First-principles data

Cu1 Sc6 Se1 Te1 in P6̄2m by r²SCAN → volume of the unit cell 376.4 Å³, number of atoms in the cell 18
N1 Zr1 in P6₃/mmc by PET-MAD-S 1.6 (machine-learned potential) → volume of the unit cell (Z = 2) 50.28 Å³, volume per atom 12.57 Å³
F5 O3 V4 in Cm by r2SCAN+U → volume of the unit cell (Z = 2) 271.0 Å³
H1 N1 Sr1 in Cmcm by HSE → volume of the unit cell (12 atoms) 180.5 Å³
Li2 Mn1 O4 Si1 in Pc by GGA-PBE → volume of the unit cell (Z = 2) 174.6 Å³
Cr1 Mn2 Mo3 V6 in Cmmm by SevenNet-0 (machine-learned potential) → volume of the unit cell (Z = 2) 317.7 Å³
Ta3 V4 in I4/mmm by r²SCAN → volume of the unit cell 215.2 Å³, number of atoms in the cell 14, volume per atom 15.37 Å³
ordered Zr₄Zn₁.₅Cd₀.₅O in P1 by GGA-PBEsol → volume of the unit cell 245.4 Å³, number of atoms in the cell 14, volume per atom 17.53 Å³
Ba3 O1 S4 Si1 in R3m by LDA → volume of the unit cell (hexagonal axes) 710.2 Å³, number of formula units Z 3, volume per atom 26.31 Å³
ErMg₂ Laves phase by r²SCAN → volume of the unit cell 303.0 Å³, number of atoms in the cell 12
Ba3 Cd1 O4 in Pm3̄m by LDA → volume of the unit cell (Z = 1) 149.2 Å³
Cd2 In1 N1 in R3̄m by r2SCAN+SOC → volume of the unit cell (hexagonal axes) 225.0 Å³, number of atoms in the cell 12